{"compound": "Ta2VW3", "space_group": "P4/mmm, no. 123", "method": "PBEsol", "unit-cell volume (6 atoms) [Å³]": 94.61}
{"compound": "orthorhombic ZnGeN2", "space_group": "Pna21, no. 33", "method": "PBEsol", "volume of the unit cell (Z = 4) [Å³]": 182.8}
{"compound": "TiV3O9", "space_group": "C2/c", "method": "r²SCAN", "volume of the unit cell [Å³]": 800.8, "number of formula units Z": 4}
{"compound": "PuRu2", "space_group": "P63/mmc", "method": "LDA", "conventional cell volume [Å³]": 195.9, "number of atoms in the cell": 12}
{"compound": "GeSSe", "space_group": "P21/c, no. 14", "method": "BEEF-vdW", "cell volume (Z = 4) [Å³]": 365.1}
{"compound": "AuSi2P3", "space_group": "Imm2, no. 44", "method": "PBEsol", "unit cell volume [Å³]": 227.0, "number of atoms in the cell": 12}
{"compound": "BiIn2O3F3", "space_group": "Pca21", "method": "r²SCAN", "volume of the conventional unit cell (Z = 4) [Å³]": 481.3}
{"compound": "Cs2AuP", "space_group": "Cmcm, no. 63", "method": "r²SCAN", "conventional cell volume [Å³]": 564.1, "number of formula units Z": 4}
{"compound": "HoCo2Ge2", "space_group": "I4/mmm, no. 139", "method": "r²SCAN", "cell volume V [Å³]": 156.2, "number of atoms in the cell": 10}
{"compound": "Hf6CNO", "space_group": "P312, no. 149", "method": "MACE-MPA-0 (machine-learned potential)", "cell volume V [Å³]": 140.5, "number of atoms in the cell": 9}
{"compound": "Nb4CN3", "space_group": "Pm, no. 6", "method": "LDA", "cell volume V (8 atoms) [Å³]": 92.75}
{"compound": "In2Si2O7", "space_group": "C2/m, no. 12", "method": "LDA", "unit cell volume (22 atoms) [Å³]": 256.2, "volume per atom [Å³]": 11.64}
{"compound": "ZrCoGe", "space_group": "Pnma, no. 62", "method": "HSE06", "cell volume (Z = 4) [Å³]": 182.5, "volume per atom [Å³]": 15.21}
{"compound": "Pb2MgUO6", "space_group": "P21/c", "method": "r²SCAN", "unit-cell volume (20 atoms) [Å³]": 282.4}
{"compound": "CaCdGa3", "space_group": "I-4m2", "method": "PET-MAD-S 1.6 (machine-learned potential)", "unit-cell volume [Å³]": 209.0, "number of atoms in the cell": 10}
{"compound": "Cu2TlBSe4", "space_group": "I-4, no. 82", "method": "HSE06", "volume of the unit cell (16 atoms) [Å³]": 339.5, "volume per atom [Å³]": 21.22}
{"compound": "HgZn3OTe3", "space_group": "R3m, no. 160", "method": "PBEsol", "unit cell volume (hexagonal axes) [Å³]": 602.9, "number of formula units Z": 3}
{"compound": "MgTiO3", "space_group": "Cmcm, no. 63", "method": "r²SCAN", "unit cell volume (20 atoms) [Å³]": 193.0}
{"compound": "InBAlAs3", "space_group": "Imm2, no. 44", "method": "PBEsol", "unit-cell volume [Å³]": 253.2, "number of formula units Z": 2}
{"compound": "V3Mn4Ge", "space_group": "R-3m, no. 166", "method": "MACE-MPA-0 (machine-learned potential)", "cell volume (hexagonal axes) [Å³]": 287.0, "number of atoms in the cell": 24}
{"compound": "TlF", "space_group": "Pmmn, no. 59", "method": "PBEsol", "remark": "doubtful: it relaxed to a cell whose proportions differ from the given one's by over 8%", "unit cell volume [Å³]": 89.65, "number of atoms in the cell": 4}
{"compound": "AuIn4", "space_group": "Ccce", "method": "r²SCAN", "cell volume [Å³]": 498.4, "number of atoms in the cell": 20, "volume per atom [Å³]": 24.92}
{"compound": "AuSbS2", "space_group": "P-1", "method": "PET-MAD-S 1.6 (machine-learned potential)", "conventional cell volume (Z = 2) [Å³]": 218.1}
{"compound": "Li4OBrI", "space_group": "I4mm, no. 107", "method": "PBEsol", "unit cell volume (14 atoms) [Å³]": 230.3}